DFT results

cubic CaBi3 [Pm-3m] by PW91 -> unit cell volume 125.9 Å³, number of atoms in the cell 4
orthorhombic Pt2FeCo [Imm2] by DFT (LDA) -> unit cell volume (Z = 2) 103.2 Å³, volume per atom 12.89 Å³
Ba3Pt3Al2ZnIn3 [Cm] by PET-OMat-S (machine-learned potential) -> unit cell volume (24 atoms) 655.8 Å³
hexagonal Zr2TiC [P63/mmc] by PET-OMat-S (machine-learned potential) -> unit cell volume 139.5 Å³, number of formula units Z 2
hexagonal CsVI3 [P63/mmc] by DFT-r2SCAN (remark: not the ground state) -> unit cell volume (10 atoms) 405.9 Å³
tetragonal Cs3Sr2Br7 [I4/mmm] by r2SCAN+rVV10 -> unit cell volume 1025 Å³, number of formula units Z 2
tetragonal NiCuZnAl [P4mm] by r2SCAN+rVV10 -> unit cell volume 48.13 Å³, number of atoms in the cell 4
cubic Ba2PdS [Fd-3m] by DFT-HSE06 -> unit cell volume (64 atoms) 2180 Å³, volume per atom 34.06 Å³